Calculated properties

DFT (r2SCAN) run on double perovskite Ca2GaO6Ta finished: total magnetic moment per formula unit = 0.00 μB
r2SCAN+rVV10 run on CaBe2Ge2-type Pd2Sb2Sr finished: net magnetic moment = 0.00 μB/formula unit
r2SCAN+D4 run on trigonal GeSbTe (P3m1, No. 156) finished: net moment per formula unit = 0.00 μB
DFT (r2SCAN) run on BaSiAs2 (C2/m) finished: total spin moment = 0.00 μB/formula unit
DFT (r2SCAN) run on Ti3NbZn (C2/m) finished: net moment = 0.00 μB/formula unit
DFT (r2SCAN) run on rhombohedral MnZn17Zr (R3m, No. 160) finished: magnetic moment = 4.20 μB per formula unit
r2SCAN+rVV10 run on orthorhombic CrSe6Sn2Tl (Cmcm, No. 63) finished: magnetic moment = 0.00 μB per formula unit
DFT (r2SCAN) run on Y2MoO5 (P-1) (remark: the magnetic order is undecided) finished: total magnetic moment per formula unit = 0.33 μB